DFT results

vdW-DF-C09 run on NiAgF4 [Cmmm] finished: magnetic moment per formula unit = 1.18 μB
r²SCAN+rVV10 run on cubic perovskite CsCdF₃ [Pm-3m, No. 221] finished: magnetic moment = 0.00 μB/formula unit
PBEsol+U run on double perovskite Sr₂CrNbO₆ (remark: not the ground state) finished: total spin moment = 3.0 μB per formula unit
r²SCAN+U run on Mg₃₀NbVO₃₂ [P4/mmm, No. 123] finished: net magnetic moment = 0.00 μB/formula unit